Computed values

KTP-type potassium germanyl phosphate, substitutional Sb impurity at the Ge site ($\mathrm{Sb_{Ge}}$), position 4a, x/a = 0.13, y/b = 0.5, z/c = 0.56; r2SCAN with HSE06 band edges; 0–0 transition energy for hole capture starting from charge state -1: 3.67 eV; lattice relaxation energy for hole capture by the -1 charge state: 1.63 eV; average phonon energy ⟨ħω⟩ for hole trapping at a defect of charge -1: 64 meV; classical hole capture barrier from the configuration coordinate diagram (initial charge -1): 0.64 eV; emission peak energy for radiative hole capture in charge state -1: 2.04 eV; free-to-bound emission linewidth at 300 K (hole capture in charge state -1): 0.83 eV
LaYCu2Si2 (P-3m1); PBEsol; calculated bandgap energy: 0.00 eV
IrNiGe$_{2}$ (Pmn2$_{1}$, #31); r2SCAN; average energy of a set of vacancies: 1.85 eV
CaRhIrGa2 (P4/nmm); r2SCAN; principal EFG component V$_{zz}$ at the Ca site: 0.36 ×10²¹ V/m²; electric field gradient asymmetry η at the calcium nucleus: 0.00; magnitude of e²qQ/h at the Ca site: 0.354 MHz; highest-frequency Ca NQR line: 0.076 MHz; principal EFG component V$_{zz}$ at the Rh site: 8.95 ×10²¹ V/m²; electric field gradient asymmetry η at the rhodium nucleus: 0.00
Y3PSe2 (Immm); r2SCAN (remark: metallic, and in good metals electrons carry most of the heat); B/G ratio: 1.62; longitudinal sound velocity: 5.34 km s⁻¹; transverse elastic wave velocity v$_{t}$: 3.11 km s⁻¹; Debye sound velocity v$_{D}$: 3.45 km s⁻¹; Debye temperature θ$_{D}$: 358 K; κ$_{min}$: 0.78 W/(m K)
Sc$_{4}$As$_{3}$S (Cmmm, #65), (010) surface; r2SCAN; E$_{surf}$: 0.72 J m⁻²
ordered Al$_{0.4}$In$_{0.6}$N (Imm2, #44); r2SCAN+D4; calculated minimum direct band gap: 1.106 eV; vs observed: Al0.4In0.6N (alloy, P63mc): optical gap 2.3 eV (film, 298 K, apparent gap, high residual carrier concentration, optical transmittance)
Ag2MnTeO6 (P-31c); r2SCAN+U (remark: the magnetic order is undecided); net magnetization: 0.00 μB/atom